We ran HSE06 on Rb₂ZnGeSe₄ (space group P4/nbm, #125) and found that its unit cell volume (16 atoms) is 466.0 Å³.
We ran r²SCAN on ScVC₂ (space group R3̄m, #166) and found that its unit cell volume (hexagonal axes, Z = 3) is 125.3 Å³.
We ran MACE-MPA-0 (machine-learned potential) on NiCu₂ (space group C2/m, #12) and found that its unit cell volume (12 atoms) is 138.9 Å³.
We ran SOGGA on Ga₂Al₆N₆AsP (space group Cm, #8) and found that its unit cell volume (32 atoms) is 411.2 Å³.
When Li₆Cl₄IBr (space group Cmmm, #65) is calculated with r2SCAN+D3(BJ), the unit cell volume is 453.9 Å³ and the number of formula units Z is 2.
We ran PBEsol on GaAlP2 (space group P3m1) and found that its unit cell volume is 80.98 Å³ and its number of formula units Z is 1.
We ran AM05 on Ti₃GeO (space group Pm3̄m, #221) and found that its unit cell volume (Z = 1) is 66.68 Å³.
When TaNi₂Si₂ (space group I4/mmm, #139) is calculated with HSE06, the unit cell volume (10 atoms) is 126.0 Å³.
We ran r²SCAN on sodium tripolyphosphate (space group C2/c, #15) and found that its unit cell volume is 925.2 Å³ and its number of atoms in the cell is 72.
We ran LDA on Co₂Ga₃ (space group P3̄m1, #164) and found that its unit cell volume is 64.25 Å³ and its number of formula units Z is 1.
We ran r²SCAN on CoPt₂Cu (space group I4/mmm, #139) and found that its unit cell volume (Z = 2) is 107.9 Å³ and its volume per atom is 13.49 Å³.
When P₃Sb (space group Pm, #6) is calculated with PBEsol, the unit cell volume is 80.88 Å³, the number of atoms in the cell is 4 and the volume per atom is 20.22 Å³.
We ran r²SCAN on Th₂Sn (space group I4/mcm, #140) and found that its unit cell volume (12 atoms) is 376.1 Å³.
When MgPtCuTl (space group F-43m) is calculated with PBEsol, the unit cell volume is 266.0 Å³, the number of atoms in the cell is 16 and the volume per atom is 16.63 Å³.
When MgZnSe2 (space group P-4m2) is calculated with PBE, the unit cell volume is 101.0 Å³ and the number of formula units Z is 1.
When ScNbSi₂ (space group Pmn2₁, #31) is calculated with PBE, the unit cell volume (Z = 2) is 132.4 Å³.
When Zn₂Sc₂S₅ (space group C2/m, #12) is calculated with r2SCAN+rVV10, the unit cell volume is 365.8 Å³, the number of atoms in the cell is 18 and the volume per atom is 20.32 Å³.
We ran rev-vdW-DF2 on Ga₂B₄N₃P₃ (space group P3m1, #156) and found that its unit cell volume (Z = 1) is 145.7 Å³.
When TiMoAl2 (space group P3m1) is calculated with PET-MAD-S 1.6 (machine-learned potential), the unit cell volume (12 atoms) is 191.8 Å³.
When litharge (lead(II) oxide) is calculated with vdW-DF-C09, the unit cell volume is 79.87 Å³ and the number of formula units Z is 2.
When SnGe (space group F4̄3m, #216) is calculated with PBE, the unit cell volume (8 atoms) is 239.0 Å³ and the volume per atom is 29.87 Å³.
We ran PET-OMat-S+D3(BJ) (machine-learned potential) on BClBrI (space group P2₁/m, #11) and found that its unit cell volume is 262.0 Å³ and its number of formula units Z is 2.
We ran r²SCAN on LaAu3C3 (space group P21/m) and found that its unit cell volume (56 atoms) is 948.1 Å³ and its volume per atom is 16.93 Å³.
When Zn₄PtO₅ (space group P4₂/mmc, #131) is calculated with r²SCAN, the unit cell volume (20 atoms) is 240.8 Å³.